Calculated properties

We ran r²SCAN on the radium chromium nitride RaCrN3 (#11) and found that its g(EF) is 0.11 per eV per atom.